Simulation summary

Crystal, Space group, Theory, Volume of the unit cell (Z = 2) [Å³]
NaSbP2Se6, P21, DFT (r2SCAN), 537.4